With r2SCAN+rVV10, we obtain for HfSeI2 in Pnma a volume of 34.6 Å³ per atom.
With DFT-HSE06, we obtain for ilmenite-type CuVO3 in R-3, rhombohedral a calculated band gap of 1.45 eV.
Calculations on Th3CO in P3m1 with DFT-r2SCAN yield a width of the hyperbolic range of photon energy of 0.00 eV, a chroma C* of 7, a lightness L* of 78, a redness a* of 0.00, a yellowness b* of 7 and a least plasma energy over polarisations of 2.77 eV.
Experimentally, MgO (Fm-3m) has a bulk modulus of 160.3 GPa (periclase). With DFT-PBE, we obtain for MgO in Fm-3m a bulk modulus of 153 GPa.
With LDA, we obtain for NbC on nitride planes Al·Al·Al·Al·Al·Al·Al·Al·Al·Al·Al·Al·Al on GaN at −2.4% strain, In in channel plane 4 (remark: planes in order from the GaN) a sheet density of 23.4 10¹²/cm², a least buckling of a nitride plane of 0.58 Å and a depth of the electron gas of 7.77 Å.
With DFT-r2SCAN, we obtain for TiNbMoAl5 in P4/mmm, tetragonal a volume of 15.7 Å³ per atom.
Calculations on Cd4TeSe3 in P-43m, cubic with PET-OMat-S+D3(BJ) (machine-learned potential) yield a volume of 30.1 Å³ per atom.
Calculations on rock-salt PbSe in Fm-3m (+3% uniaxial strain along [001]) with DFT-PBEsol yield a lowest optical phonon at the zone centre (negative if imaginary) of -31.39 cm⁻¹.
Calculations on Hf2Cd in I4/mmm, tetragonal (on the lattice of Hf2Cu) with DFT-PBEsol yield a mean distance to the nearest neighbour of 2.866 Å and a mean distance from the Cd site to its 12 nearest neighbours of 2.957 Å.
Calculations on NaAlF4 in P2_1/c, monoclinic with DFT-r2SCAN yield a calculated least direct gap of 7.99 eV.
With HSEsol, we obtain for Li2MgCl4 in I-42m, tetragonal a formation energy of -1.95 eV per atom.
Calculations on SrLa2Sc2O7 in I4/mmm, tetragonal with DFT-r2SCAN yield a volume of 14.2 Å³ per atom.